crystal; space group; functional; remark; result
MgO6Sr3Zr; R-3c; r2SCAN; -; conventional cell volume (hexagonal axes, 66 atoms) 960.3 Å³
CGe3Sn2; P3m1; PBEsol; -; "unit cell volume 133.6 Å³; number of atoms in the cell 6"
LaPbZr2; Cmcm; GAM; -; cell volume (Z = 4) 472.4 Å³
Al2AsCuS2; I-4m2; PBEsol; -; "conventional cell volume (12 atoms) 234.8 Å³; volume per atom 19.56 Å³"
ZrPd2Sb; P63/mmc; r2SCAN; -; "cell volume V 149.5 Å³; number of formula units Z 2"
AlN3OSiW; P3m1; r2SCAN; -; "unit cell volume (Z = 1) 75.74 Å³; volume per atom 10.82 Å³"
PbGe; P-3m1; PET-MAD-S 1.6 (machine-learned potential); -; unit cell volume (4 atoms) 116.1 Å³
BrCaO6Rh; P312; PBEsol; -; "cell volume V 111.2 Å³; number of atoms in the cell 9; volume per atom 12.36 Å³"
Co2NiCu2; Immm; MACE-MPA-0 (machine-learned potential); -; "unit cell volume 113.4 Å³; number of formula units Z 2; volume per atom 11.34 Å³"
HgTlSb; P63/mmc; r2SCAN+rVV10; -; "cell volume V 162.8 Å³; number of atoms in the cell 6"
Co3NiRu4; Im-3m; HSEsol; doubtful; "volume of the conventional unit cell (Z = 2) 205.6 Å³; volume per atom 12.85 Å³"
rock-salt KBr; Fm-3m; PBE; -; "volume of the unit cell (8 atoms) 300.9 Å³; volume per atom 37.61 Å³"
GaZr3; Pm-3m; SevenNet-0 (machine-learned potential); -; cell volume (Z = 1) 83.00 Å³
trigonal Te; P3121; PBEsol; -; "cell volume V 95.91 Å³; number of atoms in the cell 3"
HfPt3Se4Te4; P3m1; r2SCAN+D3(BJ); -; volume of the conventional unit cell (12 atoms) 298.2 Å³
Np2Rh2Sn; P4/mbm; r2SCAN; -; "unit-cell volume 211.6 Å³; number of formula units Z 2"